DFT results

Ca1 Nb2 O21 P6 (C2/m) by HSE06 => calculated least direct gap 4.05 eV, calculated band gap with spin-orbit coupling 4.05 eV